Computed values

| Compound | Space group | Method | Unit cell volume (16 atoms) [Å³] |
|---|---|---|---|
| hexagonal Sc2Zr3Sn3 | #193 | r2SCAN | 362.1 |